Computed values

| Crystal | Space group | Theory | Result |
|---|---|---|---|
| InIrRhZr | F-43m | r²SCAN | energy above the convex hull 39 meV per atom; cohesive energy 5.92 eV/atom; N(E_F) 0.69 per eV per atom; bare linear specific-heat coefficient γ_b 6.48 mJ/(mol K²); D_calc 12.17 g cm⁻³; SOC-corrected formation energy -0.751 eV/atom |
| Pt3VY2Ge4 | P-4m2 | r²SCAN | energy above the convex hull 36 meV per atom; cohesive energy 5.43 eV/atom; N(E_F) 0.31 per eV per atom; bare linear specific-heat coefficient γ_b 7.2 mJ/(mol K²); D_calc 9.95 g cm⁻³; SOC-corrected formation energy -0.869 eV/atom |
| ZnAuNi6N2 | Fm-3m | r²SCAN | energy above the convex hull 4 meV per atom; cohesive energy 4.34 eV/atom; N(E_F) 0.82 per eV per atom; bare linear specific-heat coefficient γ_b 19.3 mJ/(mol K²); D_calc 10 g cm⁻³; SOC-corrected formation energy -0.108 eV/atom |
| BaRhN | P42/mmc | r²SCAN | energy above the convex hull 32 meV per atom; cohesive energy 4.67 eV/atom; N(E_F) 0.35 per eV per atom; bare linear specific-heat coefficient γ_b 2.49 mJ/(mol K²); D_calc 6.83 g cm⁻³ |
| Y4SiS3 | I4/mmm | r²SCAN | energy above the convex hull 0.0 meV per atom; cohesive energy 5.75 eV/atom; N(E_F) 0.31 per eV per atom; bare linear specific-heat coefficient γ_b 5.92 mJ/(mol K²); D_calc 4.49 g cm⁻³ |
| Ti3ZrS6 | P-31c | r²SCAN | energy above the convex hull 40 meV per atom; cohesive energy 5.41 eV/atom; N(E_F) 0.35 per eV per atom; bare linear specific-heat coefficient γ_b 8.2 mJ/(mol K²); D_calc 3.73 g cm⁻³ |
| Pt5Ta4Mg | P4/mmm | r²SCAN | energy above the convex hull 5 meV per atom; cohesive energy 6.92 eV/atom; N(E_F) 0.39 per eV per atom; bare linear specific-heat coefficient γ_b 9.1 mJ/(mol K²); D_calc 17.89 g cm⁻³; SOC-corrected formation energy -0.720 eV/atom |
| Ag5Sb | P-62m | r²SCAN | energy above the convex hull 44 meV per atom; cohesive energy 2.77 eV/atom; N(E_F) 0.32 per eV per atom; bare linear specific-heat coefficient γ_b 4.62 mJ/(mol K²); D_calc 9.82 g cm⁻³; SOC-corrected formation energy 0.046 eV/atom |
| ZnLa6Sb15 | Imm2 | r2SCAN+rVV10 | energy above the convex hull 0.0 meV per atom; cohesive energy 4.01 eV/atom; N(E_F) 0.27 per eV per atom; bare linear specific-heat coefficient γ_b 13.9 mJ/(mol K²); D_calc 6.88 g cm⁻³; SOC-corrected formation energy -0.875 eV/atom |
| Sn3PtSr2 | Fmmm | r²SCAN | energy above the convex hull 53 meV per atom; cohesive energy 3.93 eV/atom; N(E_F) 0.40 per eV per atom; bare linear specific-heat coefficient γ_b 5.64 mJ/(mol K²); D_calc 6.71 g cm⁻³; SOC-corrected formation energy -0.740 eV/atom |
| Ta4GeSi | P4/mcc | r²SCAN | energy above the convex hull 36 meV per atom; cohesive energy 7.21 eV/atom; N(E_F) 0.55 per eV per atom; bare linear specific-heat coefficient γ_b 7.74 mJ/(mol K²); D_calc 13.94 g cm⁻³; SOC-corrected formation energy -0.497 eV/atom |
| Cr3WV2 | Cmmm | r²SCAN | energy above the convex hull 80 meV per atom; cohesive energy 4.58 eV/atom; N(E_F) 0.73 per eV per atom; bare linear specific-heat coefficient γ_b 10.38 mJ/(mol K²); D_calc 9.38 g cm⁻³; SOC-corrected formation energy 0.053 eV/atom |
| Ag3Ni2La4 | P2/m | r²SCAN | energy above the convex hull 0.0 meV per atom; cohesive energy 4.03 eV/atom; N(E_F) 0.79 per eV per atom; bare linear specific-heat coefficient γ_b 16.83 mJ/(mol K²); D_calc 7.55 g cm⁻³ |
| Zn2Rh4HfMg | P4/mmm | r²SCAN | energy above the convex hull 1 meV per atom; cohesive energy 4.82 eV/atom; N(E_F) 0.34 per eV per atom; bare linear specific-heat coefficient γ_b 6.48 mJ/(mol K²); D_calc 10.66 g cm⁻³; SOC-corrected formation energy -0.718 eV/atom |
| GaZn2RhBa | P4/mmm | r²SCAN | energy above the convex hull 13 meV per atom; cohesive energy 3.14 eV/atom; N(E_F) 0.47 per eV per atom; bare linear specific-heat coefficient γ_b 5.60 mJ/(mol K²); D_calc 6.41 g cm⁻³ |
| InPtBa | P213 | r²SCAN | energy above the convex hull 0.0 meV per atom; cohesive energy 4.20 eV/atom; N(E_F) 0.52 per eV per atom; bare linear specific-heat coefficient γ_b 3.66 mJ/(mol K²); D_calc 7.92 g cm⁻³; SOC-corrected formation energy -0.797 eV/atom |